Calculated properties

| Formula | Space group | Case | Theory | Remark | Result | observed |
|---|---|---|---|---|---|---|
| TiCuZnIn | Pmmm | - | DFT-r2SCAN | metallic, and in good metals electrons carry most of the heat | ratio of bulk modulus to shear modulus 2.17; speed of sound (longitudinal) 4.81 km/s; transverse sound velocity 2.57 km/s; Debye velocity 2.87 km/s; θ_D 339 K; κ_min 0.87 W/m·K | - |
| rhombohedral HfO₁₂Tl₂U₃ | R3̄m | - | DFT-HSE06 | - | computed minimum direct band gap 3.75 eV; computed E_gap with SO coupling 3.10 eV; computed min. direct gap (incl. SOC) 3.21 eV | - |
| hexagonal CO₃Pb | P6₃mc | - | DFT-HSE06 | - | computed minimum direct band gap 4.32 eV | CO3Pb (Pnma): band gap = 4.4 eV |
| ZnSc2GeO6 | R3 | - | r²SCAN+SOC | - | energy separation of the spin-split valence bands 2 meV; spin-orbit-induced spin splitting in the conduction band 0.00 meV | - |
| trigonal C₅Si₄Ti | P3m1 | - | GFN1-xTB (tight binding) | - | lowest zone-center optical phonon frequency (negative if imaginary) 99.73 cm⁻¹ | - |
| triclinic Br₆CsIn₂Pu | P1 | - | r²SCAN+U | - | absolute value of the spin moment μ_S at the Pu site (SOC included) 4.65 Bohr magnetons; total spin moment M_spin with spin–orbit coupling (SOC) 4.86 μB per formula unit | - |
| tetragonal AgAlTe₄Zn₂ | I4̄ | H in an interstitial position | r²SCAN, against HSE06's band edges | - | defect donor level below the conduction band edge 0.96 eV; acceptor energy level E_A measured from the top of the valence band 0.88 eV; deepest defect level measured from the nearest band edge 0.88 eV; E_f(H_i⁺, E_F = E_VBM) 1.09 eV | - |
| MgCd3Se4 | P-43m | neutral Mg vacancy, Mg-rich | r²SCAN+rVV10 | - | formation enthalpy 5.3 eV | - |
| rhombohedral PbS₄Sc₂ | R3̄m | - | DFT (LDA) | doubtful: it includes the strain energy of another functional's geometry | formation energy from the elements -0.8 eV atom⁻¹ | - |
| trigonal Cl₆HgPaSr | P3̄1c | - | r²SCAN+rVV10 | - | net magnetization 0.1 μ_B/atom | - |
| monoclinic FeGe₂LiO₆ | C2/c | - | r²SCAN+U | - | single-axis rms displacement u_rms (Li, 298 K) 0.134 Å; single-axis rms displacement u_rms (Fe, 298 K) 0.071 Å; single-axis rms displacement u_rms (Ge, 298 K) 0.070 Å; single-axis rms displacement u_rms (O, 298 K) 0.084 Å | - |
| PtCo4Ni3 | P3m1 | - | DFT-HSE06 | - | net magnetization 1.4 μ_B/atom | - |
| orthorhombic CsLiNpSe₃ | Cmcm | - | r²SCAN+rVV10 | - | magnitude of the Li quadrupole coupling constant 0.048 MHz; highest-frequency Li NQR line 0.027 MHz | - |
| trigonal ordered Mg₀.₅Hg₀.₅S | P3m1 | - | DFT-r2SCAN | - | slope of the VB edge energy vs. temperature at room temperature in a fixed cell 0.20 meV/K; fixed-lattice zero-point renormalisation of the valence band edge 60 meV; valence band edge shift at room temperature (fixed lattice) 99 meV | - |
| Rh3TlPbS2 | R-3m | (01-15) surface | r²SCAN+rVV10 | - | specific surface energy 1.1 J/m^2 | - |
| monoclinic Ni₂ScZn₂ | C2/m | - | DFT-r2SCAN | - | average Bader volume of Sc 10.2 Å³; average Bader volume of Ni 14.7 Å³; average Bader volume of Zn 14.3 Å³ | - |
| HgTe6 | C2 | - | r²SCAN+rVV10 | - | mean atomic volume 33 A^3/atom | - |
| tetragonal Ag₂CdGeTe₄ | I4̄ | - | HISS | - | harmonic mean of the directional hole effective masses 0.249 mₑ | - |
| Ge_Ga at the Pt(311)/GaN(101̄0) interface | - | 2D concentration of 2.02×10¹⁴ atoms per cm² | DFT-r2SCAN | a lone dopant may differ; an idealized interface; this method failed its lab check on Si and Ge | dopant energy on the Ga sublattice deep inside GaN, relative to the primary interface site 1.79 eV; substitutional impurity energy on the gallium site in the sixth atomic plane of GaN, referenced to the principal interface site 1.22 eV; energy to move the dopant from the main interface site to the Ga site in the third atomic layer of GaN 0.49 eV; site energy when replacing gallium in the second atomic layer of GaN, with the main interface site taken as zero 0.13 eV; site energy w.r.t. the main interface site (substituting for Ga, 1st GaN atomic layer) 0.00 eV | - |
| trigonal BaCa₂MgO₈Si₂ | P3̄ | - | DFT-r2SCAN | - | rms deviation of oxygen atoms from their equilibrium positions along one axis at 0 K 5.9 pm; rms deviation of oxygen atoms from their equilibrium positions along one axis at room temperature 9.0 pm; rms deviation of magnesium atoms from their equilibrium positions along one axis at 0 K 4.8 pm; rms deviation of magnesium atoms from their equilibrium positions along one axis at room temperature 7.0 pm; rms deviation of silicon atoms from their equilibrium positions along one axis at 0 K 4.0 pm; rms deviation of silicon atoms from their equilibrium positions along one axis at room temperature 6.2 pm | - |
| rhombohedral Al₃F₁₂Fr₂K | R3̄m | - | r²SCAN+SOC | - | energy separation of the spin-split valence bands 0.00 meV; spin-splitting parameter α of the valence band 0.00 eV Å; spin-orbit-induced spin splitting in the conduction band 0.00 meV; spin-splitting parameter α of the conduction band 0.00 eV Å | - |
| Ca4PdPt3 | P4/mmm | - | DFT-r2SCAN | - | mean atomic volume 21 A^3/atom | - |
| monoclinic ordered Na₀.₈Li₀.₂Cl | C2/m | - | DFT-r2SCAN | - | m_h* (∥ b) 2.9 mₑ; effective mass of holes at 15° to the c-axis 3.1 mₑ; effective mass of holes at 15° to the bc-plane normal 3.2 mₑ | - |
| CaTi3O7 | Pnma | - | DFT-r2SCAN | - | bulk elastic modulus 47 GPa | - |